HSE06+SOC predicts that hole-type charge carriers in TiPO₄F (C2/c) has a highest power factor over relaxation time (300 K) of 16 ×10¹⁰ W/(m K² s), a highest power factor over relaxation time (600 K) of 23 ×10¹⁰ W/(m K² s) and a highest power factor over relaxation time (900 K) of 27 ×10¹⁰ W/(m K² s).
PET-OMat-S (machine-learned potential) predicts that PdCs₂S₂ (Cmc2₁) (-2.4% equibiaxial strain in (100)) has an energy relative to the unstrained cell of 7.064 meV/atom and a mean in-plane stress, positive in tension of -1.598 GPa.
r²SCAN+U predicts that LiNbO3-type manganese metastannate (temperature: 600 K) has a lattice thermal conductivity of 5.2 W/(m K), an isotopically pure lattice thermal conductivity of 5.3 W/(m K), a lattice thermal conductivity in 100 nm grains of 3.6 W/(m K), a lattice thermal diffusivity of 1.6 mm²/s, an isochoric heat capacity of 3.28 MJ/(m³ K) and a heat capacity weighted anharmonic linewidth percent of frequency of 4.4.
r²SCANh predicts that CsCdHgGaSe4 (C2) has a calculated band gap of 2.09 eV.